[DFT-r2SCAN] trirutile copper(II) tantalate: net moment per formula unit = 0.00 μB